formula & space group & system & method & remark & result \\
\hline
Er$_2$MgSe$_4$ & No. 227 & Li at the Mg position ($\mathrm{Li_{Mg}}$), growth conditions most conducive to defect formation & r²SCAN+rVV10 with HSE06 band edges & further charges may be stable & formation energy with the Fermi level at midgap 0.26 eV \\
LaPS & No. 62 & (001)-oriented surface & r2SCAN meta-GGA & - & γ$_{surf}$ 0.52 J/m2 \\
CdS(110) [F$\bar{4}$3m] covered by AlAs(110) [F$\bar{4}$3m] & - & - & r²SCAN+rVV10 & - & W$_{sep}$ 1.62 J/m2; minimum interfacial distance 2.30 Å; interfacial dipole shift 0.118 eV \\
afwillite (Ca$_3$Si$_2$O$_6$(OH)$_2$·2H$_2$O) & - & - & r2SCAN meta-GGA & without LO-TO splitting & maximum zone-center phonon frequency (no LO-TO splitting) 3458 1/cm \\
Cs2TlVBr6 & Fm-3m & - & r²SCAN+U+rVV10 & - & E$_f$ -1.46 eV atom⁻¹ \\
SrCoSbO5 & C2/c & - & r²SCAN+U & - & VB1–VB2 splitting in the spin channel of the VBM 0.00 eV \\
amorphous SiO$_2$–TiO$_2$ (88 mol% SiO$_2$, 12 mol% TiO$_2$) & - & - & r2SCAN meta-GGA & a learned potential made the glass & low-frequency dielectric constant 4.485 \\
Sr$_2$MnZrS$_5$ & No. 36 & - & r2SCAN meta-GGA & - & elastic modulus c$_{11}$ 112 GPa; elastic modulus c$_{12}$ 27.1 GPa; elastic modulus c$_{13}$ 25.5 GPa; elastic modulus c$_{22}$ 77.5 GPa; elastic modulus c$_{23}$ 33.9 GPa; elastic modulus c$_{33}$ 50.8 GPa \\
YPtGa4 & P-1 & - & r2SCAN meta-GGA & - & average atomic basin volume of yttrium from Bader analysis 15.7 Å^3; average atomic basin volume of platinum from Bader analysis 23.1 Å^3; average atomic basin volume of gallium from Bader analysis 17.7 Å^3 \\
Na2CdGeSeS3 & Cm, no. 8 & - & DFT (PBEsol) & - & avg. distance from Se to its 2 NNs 2.536 Å; avg. distance from S to its 2 NNs 2.403 Å \\
Mg$_2$Zn$_2$STe$_3$ & No. 25 & [100] axis strained uniaxially by +1% & r2SCAN meta-GGA & - & ΔE vs. the undeformed cell 0.483 meV atom⁻¹; uniaxial stress σ (positive in tension) 0.538 GPa \\
monolayer MoSTe stacked on monolayer SbI$_3$ & - & - & r²SCAN+rVV10 with HSE06 band edges & - & CBO (MoSTe relative to SbI$_3$) 0.756 eV \\
Co$_2$Ni$_3$Pt$_5$Cu$_6$ & No. 1 & ordered P1 structure with 47% unlike-atom pairs & DFT (PBEsol) & - & electronic density of states near the Fermi level (within about 0.4 eV) 1.008 states/eV per atom; spin polarization ratio near the Fermi energy -37.10 %; largest atomic spin magnetic moment 1.803 μ_B; total energy with respect to the P1 configuration with 59% unlike-atom pairs 23.38 meV atom⁻¹ \\
MgZn$_2$TeO$_6$ & No. 15 & free carriers (electrons) & HSE06 + SOC & - & peak thermoelectric power factor per relaxation time at 300 K 2.4 ×10¹⁰ W/(m K² s); peak thermoelectric power factor per relaxation time at 600 K 6.5 ×10¹⁰ W/(m K² s); peak thermoelectric power factor per relaxation time at 900 K 12 ×10¹⁰ W/(m K² s) \\
Sr2Pb2HoCu3O8 & P4/mmm, no. 123 & - & r2SCAN meta-GGA & 4f levels left out & E$_{hull}$ 15 meV atom⁻¹; calculated density 7.84 g/cc; net magnetic moment excluding 4f moments 0.00 μB per formula unit; ΔH$_f$ (incl. SOC) -1.907 eV atom⁻¹ \\
monoclinic HfO2 & P21/c & F on O's site next to Y on Hf's site & r2SCAN meta-GGA & - & minimum computed energy of the pair at 3.57 Å relative to the pair at its shortest separation (total charge 0) 0.30 eV; minimum computed energy of the pair at 3.73 Å relative to the pair at its shortest separation (total charge 0) 0.34 eV; minimum computed energy of the pair at 3.92 Å relative to the pair at its shortest separation (total charge 0) 0.31 eV; minimum computed energy of the pair at 4.28 Å relative to the pair at its shortest separation (total charge 0) 0.34 eV; minimum computed energy of the pair at 4.52 Å relative to the pair at its shortest separation (total charge 0) 0.32 eV; minimum computed energy of the pair at 4.77 Å relative to the pair at its shortest separation (total charge 0) 0.30 eV \\
Zr$_2$ZnAs & No. 38 & - & r2SCAN meta-GGA & metallic, and in good metals electrons carry most of the heat & K/G 1.88; longitudinal speed of sound 5.54 km/s; transverse wave speed c$_T$ 3.09 km/s; average elastic wave velocity v$_m$ 3.44 km/s; Debye temperature θ$_D$ 387 K; κ$_{min}$ 0.93 W/(m K) \\
MgZrNi4 & F-43m & - & vdW-DF-C09 & - & E$_f$ -0.41 eV atom⁻¹ \\
In$_2$Pu$_2$Br$_7$ & No. 65 & - & r²SCAN+rVV10 & - & site-projected magnetic moment of Pu 5.21 μ_B \\
CuZnRhO$_4$ & No. 74 & - & HSE06 hybrid DFT & - & calculated bandgap energy 0.05 eV \\
La$_3$OsO$_7$ & No. 63 & - & r2SCAN meta-GGA & - & F$_{vib}$(50 K) 55 meV atom⁻¹; F$_{vib}$(100 K) 52 meV atom⁻¹; F$_{vib}$(200 K) 40 meV atom⁻¹; F$_{vib}$(298 K) 20 meV atom⁻¹; F$_{vib}$(600 K) -82 meV atom⁻¹; F$_{vib}$(1000 K) -273 meV atom⁻¹ \\
zinc phosphorus trisulfide & No. 12 & Se at the S position ($\mathrm{Se_{S}}$), 8j position, fractional coordinates 0.25, 0.33, 0.25, at the defect's most favourable allowed chemical potentials & r²SCAN+rVV10 with HSE06 band edges & further charges may be stable & formation energy at the VBM for charge state +2 0.35 eV; formation energy at the VBM for charge state +1 0.34 eV; formation energy at the VBM for charge state 0 0.07 eV \\
Ba$_2$GaHP$_4$O$_{14}$ & No. 2 & - & r2SCAN meta-GGA & - & energy spacing of the two uppermost valence bands 0.07 eV \\
ZnMn$_2$WO$_6$ & No. 146 & - & r²SCAN+U+rVV10 & - & calculated smallest direct band-gap energy E$_g$,dir 2.19 eV \\
Ca3Al2As4 & C2/c & O on As's site, site 8f at 0.15 0.09 0.94 & r²SCAN with HSE06 band edges & further charges may be stable & transition level ε(1+/1-) measured from the VBM 1.21 eV; transition level ε(1+/1-) measured down from the CBM 0.52 eV \\
YAgSe2 & R-3m & - & LAK & - & conduction-band effective mass 0.81 m_e \\
Pm-3m TmMg(100) on Pmc21 AlGaN2(100) [wurtzite (11-20)] & - & - & r²SCAN+rVV10 & - & minimum interfacial distance 2.11 Å; interfacial dipole shift -1.54 eV \\
Hf$_2$Zr$_2$SnS$_{10}$ & No. 12 & two-dimensional crystal, layer count 2 & HSE06+D3(BJ) & - & surface IP 7.15 eV \\
Ba$_2$Ga$_2$Ge$_2$As & No. 12 & - & r2SCAN meta-GGA & - & real dielectric function ε$_1$(633 nm) 5.5; optical dielectric constant (imaginary part, 633 nm) 14 \\
Zn$_4$S$_2$SeTe & No. 160 & - & DFT (PBEsol) & doubtful: the gap is so narrow that the bands may be inverted & orientationally averaged effective hole mass (harmonic average) 0.231 m_e \\
Ni$_2$CuAl$_4$ & No. 12 & - & PET-OMat-S (machine-learned potential) & - & bulk modulus B 114 GPa \\
AlVO$_3$ & No. 148 & - & r²SCAN+U+rVV10 & the magnetic order is undecided & maximum local moment m$_{max}$ 1.48 μ_B; magnetic polarization J 0.00 T \\